First-principles data

Zr3Zn2 (P4/mmm) by r2SCAN => energy above hull 14 meV/atom, cohesive energy 4.25 eV/atom, states at Fermi level 0.55 per eV per atom, unenhanced Sommerfeld coefficient 6.50 mJ/(mol K²), density 6.91 g/cm³ [experiment: Zr3Zn2 (P42/mnm): density = 6.62 g/cm³ (single crystal, X-ray density)]